Computed values

Q: What does r2SCAN give for NaMnP (P4/nmm, no. 129)?
A: The entropy of lattice vibrations at 50 K is 5.7 J/(mol K), the entropy of lattice vibrations at 100 K is 24.6 J/(mol K), the entropy of lattice vibrations at 200 K is 61.8 J/(mol K), the entropy of lattice vibrations at 298 K is 88.2 J/(mol K), the entropy of lattice vibrations at 600 K is 138.3 J/(mol K) and the entropy of lattice vibrations at 1000 K is 176.1 J/(mol K).

Q: What does PBEsol+DMFT give for the (110) Fe2AlSi surface (P4/mmm, no. 123) (film 7.9 angstroms in thickness)?
A: The electronic specific heat coefficient Cel/T is 23.028 mJ/(mol K²).

Q: What does r2SCAN, harmonic give for Hf7Ti(CN2)16 (C2, no. 5)?
A: The ratio of upper to lower edge energy of the lowest-energy phonon gap with the r2SCAN meta-GGA (taken as 1 if gapless) is 1.02, the zero-point energy (ZPE) calculated with r2SCAN is 112.9 meV atom⁻¹ and the lattice vibrational entropy (r2SCAN, T = 298 K) is 1014 J/(mol K).

Q: What does r2SCAN give for K2LiAlP2 (Ibam)?
A: The isochoric molar heat capacity at 50 K is 31.2 J/(mol K), the isochoric molar heat capacity at 100 K is 76.2 J/(mol K), the isochoric molar heat capacity at 200 K is 119.4 J/(mol K), the isochoric molar heat capacity at 298 K is 134.4 J/(mol K), the isochoric molar heat capacity at 600 K is 145.8 J/(mol K) and the isochoric molar heat capacity at 1000 K is 148.2 J/(mol K).